Calculations on C₂Re (P6₃/mmc, no. 194) (on the lattice of ReB2) with DFT-PBE yield a density of states within about 0.2 eV of the Fermi energy of 0.599 states/eV per atom.